* gamma-Y2Si2O7 in P21/c, P on Si's site, in the growth that favours it most: r²SCAN with HSE06 band edges formation energy with Fermi level in mid gap 0.23 eV
* ScInS2 in R-3m, Mg on Sc's site, in the growth that favours it most: r²SCAN with HSE06 band edges formation energy with Fermi level in mid gap 0.26 eV
* Re6Se7I4 in R3c, I-site Br (BrI), lattice site 6a (0 0 0.14), host decomposition products as atomic reservoirs: r²SCAN+rVV10 with HSE06 band edges formation energy with Fermi level in mid gap 0.29 eV
* lanthanum magnesium titanate (La2MgTiO6) in P21/c, O-site F (FO), Wyckoff 4e, fractional coordinates (0.33, 0.22, 0.04), defect formation energy minimized over allowed chemical potentials: r²SCAN with HSE06 band edges (remark: further charges may be stable) formation energy with Fermi level in mid gap -1.10 eV
* Ca2ZrTiSi2O10 in P-1, O-site N (NO), 2i site, fractional coordinates 0.39, 0.24, 0.57, growth regime where this defect forms most readily: r²SCAN with HSE06 band edges formation energy with Fermi level in mid gap 2.09 eV
* Ba2Y(CO3)2F3 in Pbcn, Mg on Y's site, in the growth that favours it most: r²SCAN with HSE06 band edges (remark: further charges may be stable) formation energy with Fermi level in mid gap -0.13 eV
* SrCa2Te3 in Immm, Sr vacancy, in the growth that favours it most: r²SCAN+rVV10 with HSE06 band edges formation energy with Fermi level in mid gap 0.71 eV
* Cu2GaAlSe2S2 in C2, Al-site Mg (MgAl), Δμ at the growth limit of lowest defect ΔHf: r²SCAN with HSE06 band edges formation energy with Fermi level in mid gap -0.03 eV